Simulation summary

* BiZn2VO6 (space group P-1, no. 2), bismuth antisite on the zinc site (Bi(Zn)), most favourable growth environment for this defect, position 2i, (x, y, z) = (0.28, 0.91, 0.59): r2SCAN with HSE06 band edges (remark: further charges may be stable) formation energy with Fermi level at valence band top (charge +3) -3.67 eV, formation energy with Fermi level at valence band top (charge +2) -2.87 eV, formation energy with Fermi level at valence band top (charge +1) -1.97 eV
* Sc5Si3 on Si(110), with segregated N: r²SCAN interface energy -0.06 J/m²